Calculated properties

When Si₀.₇₉Mg₀.₂₁O₀.₇₆₈N₀.₆₈₁ glass is calculated with r²SCAN with HSE06's shift (remark: a learned potential made the glass), the calculated Tauc gap is 4.977 eV and the refractive index at 633 nm is 1.772.